First-principles data

compound, symmetry, system, lab value, functional, result
Ti₆Ru₅Ga intermetallic, Immm, -, -, r2SCAN meta-GGA, E above hull 49 meV atom⁻¹; cohesive energy of the solid 5.94 eV per atom; electronic density of states at the Fermi level N(EF) 0.30 per eV per atom; bare electronic specific heat coefficient γ 8.4 mJ/(mol K²); density 8.17 g/cc
Nb2Co3Ir3, Amm2, -, -, r2SCAN meta-GGA, E above hull 33 meV atom⁻¹; cohesive energy of the solid 6.41 eV per atom; electronic density of states at the Fermi level N(EF) 0.58 per eV per atom; bare electronic specific heat coefficient γ 10.88 mJ/(mol K²); density 14.18 g/cc; formation energy per atom including spin-orbit coupling -0.361 eV per atom
Sr₂Bi₂O₅ (strontium bismuth oxide), Pnma, -, Sr2Bi2O5 (phase not stated): heat capacity = 201.9 J/(mol K) (298.15 K), r2SCAN meta-GGA, CV at 50 K 55.8 J/(mol K); CV at 100 K 111.6 J/(mol K); CV at 200 K 167.4 J/(mol K); CV at 298 K 191.7 J/(mol K); CV at 600 K 215.1 J/(mol K); CV at 1000 K 220.5 J/(mol K)
YRhIn₂ intermetallic, Cmcm, +0.8% biaxial strain in the (100) plane, -, PBEsol+DMFT, Sommerfeld coefficient γ 6.520 mJ/(mol K²)
Ba₂Sr₅Bi₃P₂ (barium strontium bismuth phosphide), I4/mmm, -, -, r2SCAN+rVV10, E above hull 102 meV atom⁻¹; cohesive energy of the solid 3.53 eV per atom; electronic density of states at the Fermi level N(EF) 0.36 per eV per atom; bare electronic specific heat coefficient γ 10.2 mJ/(mol K²); density 4.90 g/cc; formation energy per atom including spin-orbit coupling -1.120 eV per atom
MnRhO₄ (manganese rhodium oxide), I4₁md, -, -, r2SCAN+U, E above hull 22 meV atom⁻¹; electronic density of states at the Fermi level N(EF) 0.12 per eV per atom; bare electronic specific heat coefficient γ 1.62 mJ/(mol K²); density 6.23 g/cc
LaSc6Zr2, P-6m2, -, -, r2SCAN meta-GGA, E above hull 87 meV atom⁻¹; cohesive energy of the solid 4.30 eV per atom; electronic density of states at the Fermi level N(EF) 1.12 per eV per atom; bare electronic specific heat coefficient γ 23.67 mJ/(mol K²); density 4.21 g/cc
ScHfCo₄ intermetallic, F-43m, -, -, "PBEsol, quasi-harmonic to first order, at constant pressure, with the electrons' part, if any", molar heat capacity Cp at 300 K using the PBEsol functional 145.8 J/(mol K)
YIr₃B₂ (yttrium iridium boride), P6/mmm, -, -, r2SCAN meta-GGA, CV at 50 K 43.2 J/(mol K); CV at 100 K 79.8 J/(mol K); CV at 200 K 114.0 J/(mol K); CV at 298 K 129.0 J/(mol K); CV at 600 K 143.4 J/(mol K); CV at 1000 K 147.6 J/(mol K)
PtRhO₄ (platinum rhodium oxide), P2/m, -, -, r2SCAN meta-GGA, E above hull 11 meV atom⁻¹; cohesive energy of the solid 4.53 eV per atom; electronic density of states at the Fermi level N(EF) 0.37 per eV per atom; bare electronic specific heat coefficient γ 5.22 mJ/(mol K²); density 9.48 g/cc; formation energy per atom including spin-orbit coupling -0.798 eV per atom
famatinite-type Cu₃AsSe₄, -, -, -, r2SCAN meta-GGA, isobaric heat capacity at 300 K 195.2 J/(mol K); specific heat capacity at 300 K 0.336 J g⁻¹ K⁻¹; electronic heat capacity 1.6 J/(mol K)
Fe₂Al₃ intermetallic, P-3m1, on the lattice of Fe2Ga3, -, PBEsol+DMFT, Sommerfeld coefficient γ 37.555 mJ/(mol K²)
Mg2Mn12As7, Pm, -, -, r2SCAN meta-GGA, E above hull 60 meV atom⁻¹; cohesive energy of the solid 3.33 eV per atom; electronic density of states at the Fermi level N(EF) 0.39 per eV per atom; bare electronic specific heat coefficient γ 19.5 mJ/(mol K²); density 6.08 g/cc
Sc₃AlB₈ (scandium aluminum boride), P6/mmm, -, -, DFT (PBEsol), coefficient of linear expansion at 300 K averaged over the three principal axes 6.346 ×10⁻⁶ K⁻¹; mean Gruneisen parameter ⟨γ⟩ (300 K) 1.362; heat capacity Cp at 300 K 192.4 J/(mol K); S_298.15 133.3 J/(mol K)
Cu₂InO₄ (copper indium oxide), I4₁/a, -, -, r2SCAN meta-GGA, 50 K vibrational entropy 7.0 J/(mol K); 100 K vibrational entropy 30.8 J/(mol K); 200 K vibrational entropy 85.4 J/(mol K); 298 K vibrational entropy 133.7 J/(mol K); 600 K vibrational entropy 238.7 J/(mol K); 1000 K vibrational entropy 324.1 J/(mol K)
BaRhO3, R-3m, -, -, r2SCAN meta-GGA, E above hull 7 meV atom⁻¹; cohesive energy of the solid 5.06 eV per atom; electronic density of states at the Fermi level N(EF) 0.26 per eV per atom; bare electronic specific heat coefficient γ 3.05 mJ/(mol K²); density 6.85 g/cc
Ca₂As (calcium arsenide), Fm-3m, -, -, r2SCAN+rVV10, E above hull 75 meV atom⁻¹; cohesive energy of the solid 3.60 eV per atom; electronic density of states at the Fermi level N(EF) 0.39 per eV per atom; bare electronic specific heat coefficient γ 2.79 mJ/(mol K²); density 3.07 g/cc
Li2Ta4O11, R-3c, -, -, "r2SCAN+rVV10, harmonic, at constant volume", harmonic heat capacity CV at 298 K (r2SCAN) 318 J/(mol K)
MnAgAu4, P4/mmm, -, -, r2SCAN meta-GGA, E above hull 25 meV atom⁻¹; cohesive energy of the solid 3.46 eV per atom; electronic density of states at the Fermi level N(EF) 0.32 per eV per atom; bare electronic specific heat coefficient γ 4.56 mJ/(mol K²); density 15.26 g/cc; formation energy per atom including spin-orbit coupling -0.161 eV per atom
SrFeCuAs₂ (strontium iron copper arsenide), I-4m2, -, -, r2SCAN meta-GGA, E above hull 0.0 meV atom⁻¹; cohesive energy of the solid 3.86 eV per atom; electronic density of states at the Fermi level N(EF) 0.10 per eV per atom; bare electronic specific heat coefficient γ 1.15 mJ/(mol K²); density 5.96 g/cc
Ti₃Ni₂Pd₂As₄ (titanium nickel palladium arsenide), Pm, -, -, r2SCAN meta-GGA, E above hull 13 meV atom⁻¹; cohesive energy of the solid 4.66 eV per atom; electronic density of states at the Fermi level N(EF) 0.17 per eV per atom; bare electronic specific heat coefficient γ 4.3 mJ/(mol K²); density 7.46 g/cc
Ti₄PdZn intermetallic, P4/mmm, -, -, PBEsol+DMFT, Sommerfeld coefficient γ 12.912 mJ/(mol K²)
MnGeO, Pmn2₁, -, -, r2SCAN meta-GGA, E above hull 278 meV atom⁻¹; cohesive energy of the solid 4.31 eV per atom; electronic density of states at the Fermi level N(EF) 0.19 per eV per atom; bare electronic specific heat coefficient γ 1.38 mJ/(mol K²); density 5.74 g/cc
La₄NiPt₃Si₄ (lanthanum nickel platinum silicide), C2, -, -, PBEsol+DMFT, Sommerfeld coefficient γ 20.40 mJ/(mol K²)